crystal, symmetry, functional, elastic constant C13 [GPa], elastic constant C33 [GPa], elastic constant C44 [GPa], ν_VRH, polycrystalline P-wave velocity [km s⁻¹], polycrystalline shear wave velocity [km s⁻¹]
BeHg2Zn2S5, R3m, DFT (PBEsol), 51.19, 146.6, 24.73, 0.337, 4.282, 2.124